Calculated properties

r2SCAN+rVV10 gives ErAgTe2 (space group P-42_1m) (remark: 4f levels left out) an energy above the convex hull of 0.0 meV/atom, a D_calc of 7.71 g/cc and a DFT+SOC formation energy of -1.047 eV per atom. Measurements on it find a density of 7.6 g/cm³ (tetragonal, AgGdTe2 type, single crystal, X-ray).

r2SCAN predicts that Au4Sb (space group I4/m) has a DOS at E_F with SOC of 0.28 per eV per atom.

GW (G0W0 from r2SCAN) gives BaK2GeSSe3 (space group P1) (on the lattice of BaAg2GeSSe3) a theoretical minimum direct band gap of 3.060 eV.

r2SCAN+U+rVV10 gives LiTl3Mn2Br9 (space group P-3m1) an EFG V_zz (Li) of 0.00 ×10²¹ V/m², an EFG V_zz (Mn) of 0.33 ×10²¹ V/m², a η of the EFG at Mn of 0.00, a magnitude of the Mn quadrupole coupling constant of 2.61 MHz and a highest pure quadrupole resonance frequency of manganese of 0.782 MHz.

r2SCAN predicts that RbBe4P3 (space group P4/mmm) has an n-type DOS effective mass of 0.41 mₑ, an electron effective density of states (Nc) at 300 K of 6.7e+18 per cm³, an energy separation to the next conduction band of 1.22 eV, an effective mass of a hole (m*_h) of 0.42 mₑ, a density of states effective mass of holes of 1.8 mₑ and an effective density of states at the valence band edge at 300 K of 6.3e+19 per cm³.

QSGW with the vertex gives Ag2HgGeTe2Se2 (space group C2) a bandgap E_g (QSGW + vertex) of 0.55 eV and a vertex-corrected QSGW direct band gap of 0.55 eV.

r2SCAN predicts that Y2Rh2Sn3 (space group C2/m) has an elastic modulus c46 of -6.7 GPa.

r2SCAN predicts that Gd3Au7Sn3 (space group P6_3/m) has a number of 5d electrons per gadolinium atom in filled states of 2.2, a normalized first moment of the occupied Gd 5d projected density of states about E_F of -2.96 eV, a number of 4f electrons per gadolinium atom in filled states of 7.1, a normalized first moment of the occupied Gd 4f projected density of states about E_F of -5.72 eV, a number of 5d electrons per gold atom in filled states of 9.6 and a normalized first moment of the occupied Au 5d projected density of states about E_F of -4.82 eV.

r2SCAN+rVV10 predicts that C12H12O3S (space group P-1) has an average C Bader charge of 0.19 e, an average H Bader charge of 0.11 e, an average O Bader charge of -1.22 e and an average S Bader charge of 0.09 e.

r2SCAN predicts that ScMn6P4 (space group P-6m2) has a magnetic moment of 0.00 μB/atom.

r2SCAN predicts that Hf2CuGa3 (space group Cm) has an average interband ε₂ between 800 and 2500 nm of 31.

r2SCAN gives Sr3Al2Ge2 (space group Immm) a colour parameter L* of 72, an a* coordinate in CIELAB color space of 0.00, a b* of -2 and a C* (CIELAB color) of 2.

derived from diffusion Monte Carlo on cohesion (with LDA's fixed nodes) and from the RPA on formation and cohesion (on r2SCAN's orbitals) predicts that stibnite Sb2S3 has an amount by which the random phase approximation underestimates the cohesive energy of 0.07 eV per atom.

r2SCAN+rVV10 predicts that cubic LiZn(111)/rhombohedral Bi2Te3(0001) has a minimum distance across the interface d_min of 2.79 Å.

r2SCAN+rVV10 with HSE06 band edges gives a Cl-for-S substitution in KLaS2 (space group R-3m) (in the growth that favours it most) a defect formation energy with E_F halfway between the VBM and CBM of -0.43 eV.

r2SCAN+rVV10 gives Tl4HfTe4 (space group R-3) a B_0 of 28 GPa.

r2SCAN+D4 predicts that Zr2CI2 (space group P-3m1) has a magnetic moment of 0.00 μB/atom.

HSE06 predicts that F on Se's site in Cu2CdGeSe2S2 (space group Fmm2) has an ε(+/-) − E_v of 0.93 eV and an E_c − ε(+/-) of 0.29 eV.

r2SCAN+rVV10 predicts that C12H10Cu2N4O8 (space group P2_1/c) has a rate of change of the band gap with pressure of 79.0 meV/GPa, a theoretical V(dE_g/dV) of -1.30 eV, a theoretical direct band gap deformation potential ∂E_g,dir/∂ln V of -1.36 eV, a log-log slope of magnetic moment versus volume of -0.02 and a bulk modulus of 16.5 GPa.

r2SCAN gives Ta5Nb7 (space group Cmmm) a number of 5d electrons per tantalum atom in filled states of 3.9, a normalized first moment of the occupied Ta 5d projected density of states about E_F of -1.70 eV, a number of 4d electrons per niobium atom in filled states of 4.3 and a normalized first moment of the occupied Nb 4d projected density of states about E_F of -1.66 eV.

SevenNet-0 (machine-learned potential) predicts that SrPtAgGe2 (space group I-4m2) has a lowest ω_opt(Γ) (< 0 if imaginary) of -31.56 cm-1.

MACE-MPA-0 (machine-learned potential) predicts that hexagonal TaB2 (+3% biaxial strain in the (10-10) plane, other dimensions held) has an E_strain of 28.11 meV/atom and a ⟨σ_∥⟩ (tension positive) of 15.40 GPa.

r2SCAN predicts that LaRuSn (space group C2/m) has a wavelength of the reflectance dip of 440 nm and a minimum reflectance of the dip of 42 %.

r2SCAN gives a (0 1 -1)-oriented surface of GeV2O6 (space group P-1) (terminated by half a plane of O, with VO beneath) a WF of 6.03 eV.